Simulation summary

Compound	Space group	Theory	Bulk modulus [GPa]
Sc$_{3}$Pt$_{4}$Al$_{7}$	No. 12	r²SCAN	131
In$_{2}$TaNbO$_{8}$	No. 3	HSE06	189
FeRhCu$_{2}$	No. 119	r²SCAN	188
ZrCuSiP	P4/nmm	r²SCAN	146